Within MACE-MPA-0 (machine-learned potential), Cd4Se3Te in Cm is found to have a unit cell volume of 509.7 Å³ and a number of atoms in the cell of 16.
NaLiH2 in P4/mmm was studied in GGA-PBE, where its unit cell volume equals 45.57 Å³, its number of formula units Z equals 1 and its volume per atom equals 11.39 Å³.
Within r2SCAN+rVV10, Co3HfIn3Zn3Zr2 in Imm2 is found to have a unit cell volume (Z = 2) of 380.7 Å³.
Nb2RuCo3 in R-3m was studied in GGA-PBEsol, where its unit cell volume (hexagonal axes, Z = 3) equals 233.0 Å³.
Within SevenNet-l3i5 (machine-learned potential), URh2Si2 in I4/mmm is found to have a unit cell volume of 163.4 Å³ and a number of formula units Z of 2.
Within LAK, calcium metagermanate perovskite in Pnma is found to have a unit cell volume (Z = 4) of 211.4 Å³.
Within HSE, TlErTe2 in R-3m (remark: not the ground state; doubtful: the run may have ended in a false, metastable or unconverged electronic or spin state) is found to have a unit cell volume (hexagonal axes, 12 atoms) of 415.4 Å³.
Within HSE, CsMn4AsS3 in P42/m is found to have a unit cell volume of 886.7 Å³ and a number of atoms in the cell of 36.
Within CHGNet 0.3.0 (machine-learned potential), Si (elemental silicon) in C2/m is found to have a unit cell volume (16 atoms) of 344.2 Å³ and a volume per atom of 21.51 Å³.
Within r²SCAN, TaCoNi2 in Pmmn is found to have a unit cell volume of 96.24 Å³ and a number of atoms in the cell of 8.
Within GGA-PBEsol, AsCdPSi in I2_12_12_1 is found to have a unit cell volume (16 atoms) of 355.5 Å³.
Within r²SCAN, Sr6MgSi2 in Immm is found to have a unit cell volume of 1364 Å³ and a number of atoms in the cell of 36.
F6MgNaRb2 in Fm-3m was studied in vdW-DF-cx, where its unit cell volume (Z = 4) equals 633.0 Å³ and its volume per atom equals 15.82 Å³.
HfN3Nb2 in P-3m1 was studied in GGA-PBE, where its unit cell volume (6 atoms) equals 66.44 Å³.
Li2NbO8V3 in R-3m was studied in GGA-PBE, where its unit cell volume (hexagonal axes) equals 447.9 Å³, its number of atoms in the cell equals 42 and its volume per atom equals 10.66 Å³.
Al3LaPd2 in P6/mmm was studied in r²SCAN, where its unit cell volume (6 atoms) equals 111.5 Å³.
CrS2Tl in P2_1/m was studied in r²SCAN, where its unit cell volume (Z = 2) equals 172.2 Å³.
Within r2SCAN+rVV10, BrSbSrZn in R-3m is found to have a unit cell volume (hexagonal axes) of 723.4 Å³ and a number of atoms in the cell of 24.
Within HSE, Al3Co2 in P-3m1 is found to have a unit cell volume (5 atoms) of 65.80 Å³.
Within r²SCAN, Na5NiS4 in P2_1/m is found to have a unit cell volume of 436.0 Å³ and a number of formula units Z of 2.
A15 PdV3 was studied in r²SCAN, where its unit cell volume (8 atoms) equals 110.6 Å³.
Cd4SnGe3As8 in I-4m2 was studied in PET-OMAD-S (machine-learned potential), where its unit cell volume equals 828.2 Å³ and its number of atoms in the cell equals 32.
CdCo2P2 in I4/mmm was studied in GGA-PBEsol, where its unit cell volume equals 130.0 Å³ and its number of atoms in the cell equals 10.
Ga4SSe3 in P6_3/mmc was studied in r2SCAN+rVV10, where its unit cell volume equals 763.5 Å³ and its number of formula units Z equals 4.
Within r2SCAN+rVV10, Br6PuRbSc in P-31c is found to have a unit cell volume of 664.4 Å³, a number of formula units Z of 2 and a volume per atom of 36.91 Å³.
AgBaS2SeY in Cmcm was studied in CAM-B3LYP, where its unit cell volume (Z = 4) equals 634.6 Å³.
CdBe4SSe4 in I-4m2 was studied in GGA-PBEsol, where its unit cell volume equals 363.6 Å³ and its number of formula units Z equals 2.
Within PET-OMat-S (machine-learned potential), Sr4Te3 in R-3m is found to have a unit cell volume (hexagonal axes, 21 atoms) of 881.2 Å³.
strontium acetylide-I was studied in HSE, where its unit cell volume equals 114.5 Å³ and its number of atoms in the cell equals 6.
BaPdS3Sc in Cmcm was studied in r²SCAN, where its unit cell volume (Z = 4) equals 525.8 Å³.
Within r2SCAN+rVV10, UO2Cl2 (uranyl dichloride) in Pnma is found to have a unit cell volume (Z = 4) of 414.4 Å³ and a volume per atom of 20.72 Å³.
Within PET-OMATPES (a learned potential that was trained on r2SCAN), at its own relaxed structure and not DFT's, AlB2-type magnesium diboride in P6/mmm is found to have a unit cell volume (Z = 1) of 28.62 Å³.